| compound | theory | remark | work of separation [J/m²] | work of adhesion (at most twice the metal's surface energy) [J/m²] | contact angle [degrees] |
|---|---|---|---|---|---|
| β-YF3-structured yttrium fluoride (001) with a zirconium(0001) overlayer | r2SCAN+rVV10 | this method failed a lab check: a work of adhesion's change between two substrates | 1.26 | 1.26 | 111 |